Task: estimate the r2SCAN meta-GGA result for Co₃Ga₃O₈ (R-3m).
Answer: conventional cell volume (hexagonal axes, 42 atoms) 423.8 Å³ and volume per atom 10.09 Å³

Q: What does r2SCAN meta-GGA give for Na2Pt2P2SO7 (Cm)?
A: The unit cell volume is 443.7 Å³ and the number of formula units Z is 2.

Q: What does r2SCAN+rVV10 give for Gd₆OsBi₂ (P-62m)?
A: The unit cell volume is 253.9 Å³ and the number of atoms in the cell is 9.

Q: What does EAM (force field) give for Pd₂Ag₃ (R-3m)?
A: The unit cell volume (hexagonal axes, 15 atoms) is 239.6 Å³ and the volume per atom is 15.97 Å³.

Task: estimate the PET-OMat-S (machine-learned potential) result for MgSnO₃ (P2₁/m).
Answer: cell volume V 136.0 Å³ and number of formula units Z 2

Task: estimate the r2SCAN meta-GGA result for Li₄ZnAlAs₃ (Cm).
Answer: unit-cell volume 315.9 Å³, number of formula units Z 2 and volume per atom 17.55 Å³

Task: estimate the r2SCAN meta-GGA result for Al5P2Sb3 (Imm2).
Answer: volume of the unit cell (20 atoms) 510.1 Å³

Q: What does r2SCAN meta-GGA give for La₂PdAu₂ (C2/m)?
A: The unit cell volume is 503.0 Å³, the number of formula units Z is 4 and the volume per atom is 25.15 Å³.

Q: What does MACE-MPA-0 (machine-learned potential) give for Zr₄N₅ (I4/m)?
A: The cell volume V (18 atoms) is 238.2 Å³.

Q: What does r2SCAN+rVV10 give for Ca₂ZnBi₂ (Cmc2₁)?
A: The unit cell volume (Z = 4) is 582.8 Å³.

Task: estimate the r2SCAN+U result for gamma-CuMoO₄ (P-1).
Answer: unit cell volume (Z = 6) 460.4 Å³

Task: estimate the r2SCAN meta-GGA result for RuCo₃Ni₂Cu₂ (P-1).
Answer: conventional cell volume 92.22 Å³ and number of formula units Z 1

Q: What does optB88-vdW give for MgSe (R3m)?
A: The unit cell volume (hexagonal axes) is 477.6 Å³ and the number of formula units Z is 9.

Q: What does DFT (PBEsol) give for Zr₁₂Ag₂ZnGa (Fm-3)?
A: The unit cell volume is 1295 Å³ and the number of atoms in the cell is 64.

Q: What does r2SCAN meta-GGA give for Cr2N (P2/c)?
A: The cell volume is 64.26 Å³ and the number of formula units Z is 2.

Task: estimate the r2SCAN meta-GGA result for Rb₈Ga₅H₁₅ (Fd-3).
Answer: cell volume (224 atoms) 4623 Å³

Task: estimate the r2SCAN meta-GGA result for HfTi2GaB (P4/mmm).
Answer: volume of the conventional unit cell (5 atoms) 81.37 Å³

Q: What does GFN1-xTB (tight binding) give for rocksalt PbTe (Fm-3m)?
A: The cell volume V is 241.3 Å³, the number of formula units Z is 4 and the volume per atom is 30.17 Å³.

Q: What does r2SCAN+rVV10 give for AgCuCdSnSe2S2 (P1)?
A: The unit cell volume (8 atoms) is 192.2 Å³.

Q: What does r2SCAN+rVV10 give for KBi₂Cl₇ (P-1)?
A: The volume of the conventional unit cell (Z = 2) is 566.4 Å³.

Q: What does SCAN+rVV10 give for LiGeNO (R3m) (remark: doubtful: the cell isn't fully relaxed)?
A: The unit cell volume (hexagonal axes) is 126.7 Å³, the number of formula units Z is 3 and the volume per atom is 10.56 Å³.

Task: estimate the r2SCAN meta-GGA result for Y₃O₃Te (R-3).
Answer: unit cell volume (hexagonal axes, 42 atoms) 824.9 Å³ and volume per atom 19.64 Å³

Q: What does r2SCAN meta-GGA give for Hg₃BO₃ (R-3)?
A: The cell volume V (hexagonal axes) is 729.5 Å³ and the number of atoms in the cell is 42.

Q: What does revTPSS give for TaMoN₂ (P-6m2)?
A: The conventional cell volume (Z = 1) is 41.88 Å³.

Task: estimate the r2SCAN meta-GGA result for Hf₅NbRu₆ (Immm).
Answer: unit cell volume 399.4 Å³, number of formula units Z 2 and volume per atom 16.64 Å³

Q: What does DFT (PBEsol) give for BaWSe₄ (I4₁/a)?
A: The unit-cell volume (24 atoms) is 745.4 Å³ and the volume per atom is 31.06 Å³.

Task: estimate the GFN1-xTB (tight binding) result for CuPt-ordered Ga₀.₅Al₀.₅As (R3m).
Answer: unit cell volume (hexagonal axes) 273.9 Å³ and number of atoms in the cell 12

Task: estimate the HSE06 hybrid DFT result for Co2VGe2 (I4/mmm) (remark: doubtful: the cells may be in different spin or electronic states, so their differences needn't come from the stated change).
Answer: unit cell volume 139.5 Å³ and number of formula units Z 2

Task: estimate the r2SCAN meta-GGA result for CrSn3Ge3Te7 (R3).
Answer: volume of the conventional unit cell (hexagonal axes, 42 atoms) 1214 Å³

Task: estimate the DFT (PBE) result for YTaO4 (P-4m2).
Answer: unit cell volume (Z = 1) 69.82 Å³

Task: estimate the rVV10 result for ordered ReMoSe₀.₅Te₃.₅ (Pm).
Answer: volume of the unit cell 312.3 Å³ and number of atoms in the cell 12

Q: What does r2SCAN meta-GGA give for Y₄CON₂ (R-3m)?
A: The unit-cell volume (hexagonal axes) is 730.1 Å³ and the number of formula units Z is 6.